Q: What does r2SCAN give for YbPdZn [#189]?
A: The crystal density is 9.92 g/cm^3, the E_hull (compound itself excluded from the hull) is 17 meV per atom, the E_coh per atom is 3.25 eV/atom and the electronic density of states at the Fermi level N(E_F) is 0.60 per eV per atom.

Task: estimate the r2SCAN result for TaMnGe [#62].
Answer: E_f -0.34 eV/atom